Simulation summary

Calculations on RbCeMgBr$_6$ (P-31c) with HSE06 yield a calculated minimum vertical gap between the valence and conduction bands of 4.81 eV. Calculations on EuIr$_4$In$_2$Ge$_4$ (I-42m) with r2SCAN yield a vibrational Helmholtz free energy at 50 K of 27 meV/atom, a vibrational Helmholtz free energy at 100 K of 22 meV/atom, a vibrational Helmholtz free energy at 200 K of 0.0 meV/atom, a vibrational Helmholtz free energy at 298 K of -33 meV/atom, a vibrational Helmholtz free energy at 600 K of -177 meV/atom and a vibrational Helmholtz free energy at 1000 K of -429 meV/atom. With PBEsol, we obtain for TaV$_2$C$_2$ (P6$_3$/mmc) (at the lattice parameters of TaTi$_2$C$_2$) a net magnetization of 0.1 μB/atom. With r2SCAN, we obtain for Y6Fe2Ge (Immm) a shortest Fe–Fe distance of 2.16 Å, a closest Y–Fe contact distance of 2.83 Å and a closest Y–Ge contact distance of 3.06 Å. With HSE06, we obtain for Pb$_7$Bi$_4$Se$_{13}$ (C2/m) a calculated energy gap of 0.9 eV. Experimentally, it has a band gap of 0.29 eV (monoclinic). Calculations on TlKS (Pnma) with MN12-SX yield a median photon energy hν for optical transitions of 5.019 eV. With r2SCAN with HSE06 band edges, we obtain for $\mathrm{Mg_{Y}}$ in YIn$_3$S$_6$ (P2$_1$/m) (at the chemical potential limit most favorable to the defect) a formation energy (E$_F$ = E$_g$/2) of 1.08 eV. With r2SCAN+rVV10, we obtain for BaCdSbCl (P4/nmm) an energy above the hull (EAH) of 15 meV/atom, a cohesive energy of 3.46 eV/atom, a mass density of 5.67 g/cm^3 and a heat of formation with spin-orbit effects included of -1.548 eV/atom. With r2SCAN, we obtain for Ca$_2$Ir$_3$O$_9$ (Im-3) a heat of formation of -1.5 eV/atom. With r2SCAN+U+rVV10, we obtain for FeCl2F2 (Cmmm) an avg. Bader vol. (Fe) of 7.8 Å3, an avg. Bader vol. (Cl) of 27.4 Å3 and an avg. Bader vol. (F) of 14.0 Å3. With r2SCAN, we obtain for Zr8Pt2AgAu (I4/mmm) (-2.4% biaxial strain in the (100) plane) a density of electronic states g(E) within roughly 0.4 eV on either side of the Fermi level of 0.595 states/eV per atom, a strain energy of 13.01 meV/atom and a ⟨σ$_∥$⟩ (tension positive) of -4.309 GPa. Calculations on NbRu3Co2Al4 (P4mm) with r2SCAN yield a volume of 13 Å³/atom. Calculations on positive charge carriers (holes) in Mg$_3$CrN$_4$ (Pmn2$_1$) with HSE06 with spin–orbit coupling yield an absolute Seebeck coefficient S(T = 300 K) at doping level N = 1e+18 cm⁻³ of 638 μV K⁻¹, an absolute Seebeck coefficient S(T = 300 K) at doping level N = 1e+19 cm⁻³ of 442 μV K⁻¹, an absolute Seebeck coefficient S(T = 300 K) at doping level N = 1e+20 cm⁻³ of 256 μV K⁻¹ and an absolute Seebeck coefficient S(T = 300 K) at doping level N = 1e+21 cm⁻³ of 110 μV K⁻¹. Calculations on struvite-type KMgAsO$_4$·6H$_2$O with r2SCAN+rVV10 yield a modulus of the magnesium nuclear quadrupole coupling e²Qq/h of 2.48 MHz, a maximum magnesium nuclear quadrupole resonance (NQR) frequency of 0.705 MHz, an electric field gradient V$_{zz}$ at As of -1.48 ×10²¹ V/m², an asymmetry parameter η of the As EFG tensor of 0.38, a modulus of the arsenic nuclear quadrupole coupling e²Qq/h of 11.1 MHz and a maximum arsenic nuclear quadrupole resonance (NQR) frequency of 5.69 MHz. Calculations on SrLaCoRuO$_6$ (Pc) with r2SCAN+U yield an effective mass of electrons of 16.00 m0. Calculations on KYS$_2$(10-14) grown on KHoS$_2$(10-14) with r2SCAN+rVV10 yield an interface separation energy of 1.11 J m-2, a shortest film–substrate distance of 2.75 Å and an interface dipole Δ of -0.0715 eV. With r2SCAN, we obtain for Ti$_5$MoC$_3$N$_3$ (P3m1) a mass density of 5.801 g/cm^3, a ⟨d$_{NN}$⟩ of 2.130 Å, a cell parameter a of 3.022 Å, a unit-cell parameter c of 14.96 Å and a Mo-site bond length averaged over the 6 nearest neighbours of 2.178 Å. With r2SCAN+rVV10 with HSE06 band edges, we obtain for P4/nmm BaHI(001) on P63/mmc BN(0001) a valence band offset E$_v$(film) − E$_v$(substrate) of 0.70 eV and a conduction band offset E$_c$(film) − E$_c$(substrate) of -1.32 eV. Calculations on Pd12Sn3Si (P4/mmm) with r2SCAN yield a PDOS(E$_F$) of palladium 4d orbitals per eV per atom of Pd of 0.27, a PDOS(E$_F$) of tin 5s orbitals per eV per atom of Sn of 0.038, a PDOS(E$_F$) of tin 5p orbitals per eV per atom of Sn of 0.049 and a PDOS(E$_F$) of silicon 3p orbitals per eV per atom of Si of 0.046. With r2SCAN+U, we obtain for MgMn2O(PO4)2 (Pnma) a number of 3d electrons per manganese atom in filled states of 4.9, a mean energy of the filled manganese 3d states measured from the valence band edge of -3.79 eV, a number of 3p electrons per phosphorus atom in filled states of 1.0, a mean energy of the filled phosphorus 3p states measured from the valence band edge of -6.40 eV, a number of 2p electrons per oxygen atom in filled states of 5.1 and a mean energy of the filled oxygen 2p states measured from the valence band edge of -4.08 eV. Calculations on Cu$_3$Mn$_4$S$_8$ (Cm) with r2SCAN (remark: metallic, and in good metals electrons carry most of the heat) yield a K/μ of 2.32, a speed of sound (longitudinal) of 5.07 km/s, a transverse sound velocity of 2.65 km/s, an average speed of sound of 2.97 km/s, a Θ$_D$ of 339 K and a κ$_L$,min of 0.85 W/m-K. Calculations on CeCuNpS$_4$ (P2$_1$/m) with r2SCAN yield a number of 5f electrons per neptunium atom in filled states of 4.2, a Np 5f-band center vs. E$_F$ (occupied states) of -0.63 eV, a number of 3p electrons per sulfur atom in filled states of 4.6 and a S 3p-band center vs. E$_F$ (occupied states) of -3.55 eV. With r2SCAN, we obtain for LaAu$_2$AlSi (P4/nmm) a B$_0$ of 112 GPa. With r2SCAN, we obtain for VCoCuAl (F-43m) a number of 3d electrons per vanadium atom in filled states of 4.0, a V 3d-band center vs. E$_F$ (occupied states) of -2.22 eV, a number of 3d electrons per cobalt atom in filled states of 7.9, a Co 3d-band center vs. E$_F$ (occupied states) of -2.40 eV, a number of 3d electrons per copper atom in filled states of 9.7 and a Cu 3d-band center vs. E$_F$ (occupied states) of -3.92 eV.